Formula & Space group & System & Theory & Remark & Result \\
\hline
Sm4O4Se3 & Amm2 & at 600 K & DFT-r2SCAN & - & median heat-carrier speed in the most thermally conductive direction 1.6 km s⁻¹; median lifetime of phonons carrying heat along the best-conducting direction 3.3 ps \\
Mg$_2$MnN$_3$ & P$\bar{1}$, No. 2 & - & PET-OMat-S (machine-learned potential) & - & volume per atom 12.1 A^3/atom \\
non-crystalline As$_{48}$Se$_{52}$ & - & - & r2SCAN with HSE06's shift & a learned potential made the glass; this method failed a lab check: Tauc gap, between like materials & calculated band gap energy by the Tauc method 1.396 eV \\
CaCu$_6$Mg$_6$ & Immm, No. 71 & - & DFT-r2SCAN & - & volume per atom 16.7 A^3/atom \\
Fe$_{10}$LaY & Pmmm, No. 47 & - & DFT-r2SCAN & - & D(E$_F$) 0.77 per eV per atom \\
CoIr$_3$Ru & C2/m, No. 12 & - & DFT-r2SCAN & - & bulk modulus K 325 GPa \\
SrCrIrP2 & I-4m2 & - & r2SCAN with spin–orbit coupling & - & orbital contribution to the Cr magnetic moment with spins oriented along the a axis 0.041 Bohr magnetons; orbital contribution to the P magnetic moment with spins oriented along the a axis 0.005 Bohr magnetons \\
α-BeO & - & copper atom occupying a beryllium lattice site & r2SCAN with HSE06 band edges & - & 300 K emission peak width (FWHM) for capture of a CBM electron by the 0 charge state 0.82 eV \\
film of Co (111) (Fm$\bar{3}$m) on Sb$_2$Te$_3$ (0001) (R$\bar{3}$m) & - & - & r2SCAN+rVV10 & - & shortest interatomic distance across the interface 2.62 Å; interface dipole barrier 0.88 eV \\
CCs$_2$F$_2$O$_3$PbSrTe & P$\bar{6}$m2, No. 187 & - & DFT-r2SCAN & - & D$_{calc}$ 5.14 g/cm3; E$_{coh}$ 4.59 eV atom⁻¹ \\
CaHNaO$_4$Si & P2$_1$, No. 4 & sodium vacancy & r2SCAN with HSE06 band edges & further charges may be stable & ZPL energy for electron capture by the 0 charge state 4.41 eV; Franck-Condon shift d$_{FC}$ for capture of an electron by a center of charge 0 1.63 eV; mean energy of the phonons coupled to electron capture by a center of charge 0 114 meV; Huang–Rhys factor (lower bound) for electron capture in the 0 charge state 14.3; classical NMP barrier (e⁻ capture, initial charge state 0) 1.19 eV; photoluminescence peak energy for radiative recombination of a conduction-band electron with the defect in charge state 0 2.78 eV \\
BrO$_2$SbSr & Cmcm, No. 63 & - & DFT-r2SCAN & - & effective mass of electrons along the crystallographic c axis 0.53 m0; m$_e$* along b 0.78 m0; effective mass of electrons along the crystallographic a axis 0.90 m0 \\
La2Cu2PbSn & P-6m2 & -1.6% biaxial strain in the (0001) plane & PET-OMAD-S (machine-learned potential) & - & strain energy 5.156 meV/atom; average in-plane normal stress (+ tensile, − compressive) -2.179 GPa \\
Im-3m Ta(110) on P6/mmm LaGa2(0001) & - & - & r2SCAN+rVV10 & - & interfacial work of separation 3.53 J m⁻²; shortest interatomic distance across the interface 2.66 Å; ΔΦ (Ta relative to LaGa$_2$) 0.58 eV \\
GeS$_3$Sc$_8$Se$_4$ & R$\bar{3}$m, No. 166 & - & DFT-r2SCAN & - & germanium electric field gradient (V$_{zz}$) 0.21 ×10²¹ V/m²; Ge quadrupolar asymmetry parameter η$_Q$ 0.00; magnitude of C$_Q$(Ge) 0.983 MHz; highest pure quadrupole resonance frequency of germanium 0.164 MHz; sulfur electric field gradient (V$_{zz}$) 0.62 ×10²¹ V/m²; S quadrupolar asymmetry parameter η$_Q$ 0.44 \\
HfPdRhZn & I$\bar{4}$m2, No. 119 & - & DFT-r2SCAN & - & mean Hf Bader volume 12.5 Å3; mean Rh Bader volume 18.8 Å3; mean Pd Bader volume 18.0 Å3; mean Zn Bader volume 12.6 Å3 \\